DFT results

Compound & Space group & Theory & Volume of the unit cell (12 atoms) [Å³] \\
\hline
Sb$_{5}$AsSe$_{3}$Te$_{3}$ & P3m1 & LDA & 332.8 \\